Calculated properties

crystal; symmetry; system; theory; surface formation energy [J/m^2]
Ir3B2; Fdd2; (531) surface; DFT-r2SCAN; 2.30
β-NiGa(211); -; treated as non-magnetic; DFT-r2SCAN; 1.38